Calculated properties

Task: estimate the DFT (r2SCAN) result for strontium rhenium fluoride (SrReF6) (space group Fm-3m, No. 225).
Answer: unit cell volume 664.8 Å³ and number of formula units Z 4

Q: What does r2SCAN+rVV10 give for technetium carbide (Tc2C) (space group P-3m1, No. 164)?
A: The volume of the conventional unit cell (Z = 1) is 34.35 Å³.

Task: estimate the r2SCAN+U result for MgCo3P8O24 (space group C2, No. 5).
Answer: cell volume V (Z = 2) 855.4 Å³

Task: estimate the DFT-LDA result for potassium lead tungsten fluoride (K2PbWF12) (space group Cmmm, No. 65).
Answer: cell volume V (Z = 2) 511.8 Å³

Task: estimate the r2SCAN+U result for beta-V2O5 (space group P21/m).
Answer: volume of the unit cell 163.0 Å³, number of atoms in the cell 14 and volume per atom 11.64 Å³

Q: What does DFT (r2SCAN) give for the La-Mn-Ru compound La2MnRu2 (space group Immm, No. 71)?
A: The unit cell volume is 217.6 Å³ and the number of formula units Z is 2.

Task: estimate the DFT (r2SCAN) result for silver magnesium fluoride (AgMg2F5) (space group Cmcm, No. 63).
Answer: unit-cell volume (32 atoms) 438.7 Å³

Task: estimate the WC result for Al2AsSb (space group R3m, No. 160).
Answer: conventional cell volume (hexagonal axes) 315.4 Å³ and number of formula units Z 3

Task: estimate the DFT (r2SCAN) result for the K-Zn-Bi compound KZn4Bi3 (space group R-3m, No. 166).
Answer: cell volume V (hexagonal axes) 683.2 Å³ and number of atoms in the cell 24

Q: What does DFT (r2SCAN) give for the Cs-K-Ba compound Cs4K12Ba (space group P-6m2, No. 187)?
A: The unit cell volume (17 atoms) is 1511 Å³.

Q: What does r2SCAN+rVV10 give for Na2TaSBr5 (space group I4mm, No. 107)?
A: The cell volume (18 atoms) is 537.5 Å³ and the volume per atom is 29.86 Å³.

Task: estimate the DFT (PBEsol) result for Mg2MoPt3 (space group P4/mmm).
Answer: volume of the conventional unit cell 91.30 Å³, number of formula units Z 1 and volume per atom 15.22 Å³

Q: What does SevenNet-l3i5 (machine-learned potential) give for the Ag-Au-Cu-Sn compound AgAuCu2Sn8 (space group I4/mmm, No. 139)?
A: The conventional cell volume (24 atoms) is 590.6 Å³ and the volume per atom is 24.61 Å³.

Task: estimate the AM05 result for stannite Cu2CdSnSe4 (space group I-42m, No. 121).
Answer: conventional cell volume 392.3 Å³ and number of atoms in the cell 16

Task: estimate the r2SCAN+rVV10 result for C12H6N2S4 (space group P21/c, No. 14).
Answer: conventional cell volume 596.2 Å³ and number of atoms in the cell 48

Q: What does hybrid DFT (HSE06) give for mohite (Cu2SnS3)?
A: The unit cell volume (24 atoms) is 487.9 Å³ and the volume per atom is 20.33 Å³.

Task: estimate the hybrid DFT (HSE06) result for indium silver antimonide (In2AgSb) (space group P4/mmm, No. 123).
Answer: cell volume V (Z = 1) 98.79 Å³

Q: What does DFT (r2SCAN) give for copper zinc lead selenide (Cu2ZnPbSe4) (space group I-42m, No. 121)?
A: The unit cell volume (16 atoms) is 382.9 Å³ and the volume per atom is 23.93 Å³.

Task: estimate the r2SCAN+rVV10 result for vanadium chloride (VCl3) (space group R-3, No. 148).
Answer: unit cell volume (hexagonal axes) 536.2 Å³ and number of atoms in the cell 24

Q: What does DFT (r2SCAN) give for hafnium iron lead oxide (HfFePb2O6) (space group Fm-3m, No. 225)?
A: The volume of the unit cell (40 atoms) is 507.4 Å³.

Task: estimate the r2SCAN+rVV10 result for rocksalt LaO.
Answer: conventional cell volume 135.0 Å³, number of atoms in the cell 8 and volume per atom 16.88 Å³

Q: What does CHGNet 0.3.0 (machine-learned potential) give for niobium tungsten titanium oxide (NbWTi2O8) (space group Immm, No. 71)?
A: The cell volume (24 atoms) is 278.1 Å³ and the volume per atom is 11.59 Å³.

Q: What does PET-OMat-S (machine-learned potential) give for manganese iridium tin silicide (Mn2Ir2SnSi) (space group Pmn21, No. 31)?
A: The volume of the conventional unit cell (12 atoms) is 185.7 Å³ and the volume per atom is 15.48 Å³.

Q: What does r2SCAN+rVV10 give for Na2SrSbH (space group P42/mmc, No. 131)?
A: The conventional cell volume (10 atoms) is 234.2 Å³.

Q: What does DFT (PBE) give for tantalum niobium oxide (TaNbO5) (space group P21/m, No. 11)?
A: The unit cell volume (14 atoms) is 199.0 Å³ and the volume per atom is 14.22 Å³.

Q: What does r2SCAN+U+rVV10 give for francium manganese chloride (Fr3Mn2Cl7) (space group I4/mmm, No. 139)?
A: The volume of the unit cell is 722.6 Å³ and the number of formula units Z is 2.

Q: What does PET-OMat-S (machine-learned potential) give for cesium hafnium magnesium bromide (Cs2HfMgBr6) (space group P-3m1, No. 164)?
A: The volume of the unit cell (Z = 1) is 351.2 Å³.

Task: estimate the PET-OMat-S (machine-learned potential) result for the Ru-Ga-Sn compound Ru6Ga5Sn (space group Cmmm, No. 65).
Answer: cell volume (24 atoms) 346.4 Å³

Q: What does MACE-MPA-0 (machine-learned potential) give for Fe2S3N (space group Pm, No. 6)?
A: The cell volume V (Z = 1) is 72.30 Å³.

Q: What does PET-OMAD-S (machine-learned potential) give for the Cu-Zn-Tl compound Cu5Zn4Tl (space group P4/mmm, No. 123)?
A: The unit cell volume is 134.6 Å³, the number of formula units Z is 1 and the volume per atom is 13.46 Å³.

Task: estimate the r2SCAN0 result for scheelite-type ZrGeO4.
Answer: volume of the conventional unit cell (24 atoms) 246.5 Å³ and volume per atom 10.27 Å³

Task: estimate the DFT (r2SCAN) result for Ti2N2O (space group C2/m, No. 12).
Answer: cell volume (Z = 4) 217.6 Å³